{"formula": "Mg2CdZn2Se5", "sg": "R3m", "xc": "r2SCAN", "unit cell volume (hexagonal axes) [Å³]": 759.3, "number of atoms in the cell": 30}
{"formula": "hexagonal titanium ditelluride", "sg": "P63/mmc, #194", "xc": "r2SCAN+rVV10", "unit cell volume (Z = 2) [Å³]": 164.1}
{"formula": "monoclinic chromium hafnium titanium oxide CrHfTiO7", "sg": "P2/c, #13", "xc": "r2SCAN+rVV10", "unit cell volume (20 atoms) [Å³]": 259.0, "volume per atom [Å³]": 12.95}
{"formula": "rhombohedral magnesium cadmium sulfide MgCdS2", "sg": "R-3m, #166", "xc": "PBE", "unit cell volume (hexagonal axes) [Å³]": 232.4, "number of formula units Z": 3}
{"formula": "monoclinic titanium dioxide", "sg": "C2/m, #12", "xc": "r2SCAN", "unit cell volume [Å³]": 494.6, "number of atoms in the cell": 36}
{"formula": "cubic intermetallic LiRhIn2", "sg": "Fm-3m, #225", "xc": "PBEsol", "unit cell volume (16 atoms) [Å³]": 265.4}
{"formula": "monoclinic PbGe2Br6", "sg": "C2/m, #12", "xc": "LDA", "unit cell volume [Å³]": 527.3, "number of atoms in the cell": 18, "volume per atom [Å³]": 29.29}
{"formula": "Fe12GaSi3", "sg": "R-3m", "xc": "r2SCAN", "unit cell volume (hexagonal axes) [Å³]": 546.2, "number of formula units Z": 3}
{"formula": "orthorhombic gallium vanadium oxide Ga2VO4", "sg": "Imma, #74", "xc": "r2SCAN+U+rVV10", "unit cell volume (28 atoms) [Å³]": 290.1}
{"formula": "trigonal copper rhodium fluoride CuRhF6", "sg": "P312, #149", "xc": "r2SCAN", "unit cell volume [Å³]": 87.68, "number of formula units Z": 1}
{"formula": "hexagonal intermetallic La12Ni23Rh36Be", "sg": "P-6m2, #187", "xc": "PBEsol", "unit cell volume (72 atoms) [Å³]": 1126}
{"formula": "monoclinic CrPS3", "sg": "C2/m, #12", "xc": "LDA", "unit cell volume (Z = 4) [Å³]": 346.9}
{"formula": "RaCd2P2", "sg": "I4/mmm", "xc": "r2SCAN+rVV10", "unit cell volume [Å³]": 253.5, "number of atoms in the cell": 10}
{"formula": "triclinic SrAs2S4", "sg": "P1, #1", "xc": "r2SCAN+rVV10", "unit cell volume [Å³]": 178.2, "number of atoms in the cell": 7}
{"formula": "orthorhombic indium gold bismuth antimonide In2Au4BiSb", "sg": "Amm2, #38", "xc": "PBEsol", "unit cell volume (32 atoms) [Å³]": 695.5, "volume per atom [Å³]": 21.74}
{"formula": "rock-salt MgS", "sg": "Fm-3m", "xc": "PET-OMAD-S (machine-learned potential)", "unit cell volume (Z = 4) [Å³]": 138.8, "volume per atom [Å³]": 17.35}
{"formula": "beta-potassium hexafluoroaluminate", "xc": "PBE", "unit cell volume [Å³]": 1606, "number of atoms in the cell": 100}
{"formula": "hexagonal rhodium aluminum germanide RhAl6Ge2", "sg": "P-62m, #189", "xc": "OFR2", "unit cell volume [Å³]": 146.7, "number of atoms in the cell": 9}
{"formula": "In2Al4N3As3", "sg": "Cm", "xc": "PET-OMAD-S (machine-learned potential)", "unit cell volume [Å³]": 417.7, "number of atoms in the cell": 24, "volume per atom [Å³]": 17.41}
{"formula": "rhombohedral AgSiAs", "sg": "R3m, #160", "xc": "r2SCAN", "unit cell volume (hexagonal axes) [Å³]": 207.1, "number of atoms in the cell": 9}
{"formula": "orthorhombic Be13C5N2", "sg": "Pnnm, #58", "xc": "r2SCAN", "unit cell volume [Å³]": 541.6, "number of formula units Z": 4}
{"formula": "orthorhombic ordered ZrI0.5Cl0.5Br2", "sg": "Amm2, #38", "xc": "rev-vdW-DF2", "unit cell volume (16 atoms) [Å³]": 500.6, "volume per atom [Å³]": 31.29}
{"formula": "orthorhombic intermetallic MgRhCuIn", "sg": "Pmmm, #47", "xc": "HSE06", "unit cell volume [Å³]": 63.19, "number of formula units Z": 1, "volume per atom [Å³]": 15.80}
{"formula": "AlCl3", "sg": "C2/m", "xc": "r2SCAN", "unit cell volume (Z = 4) [Å³]": 375.2}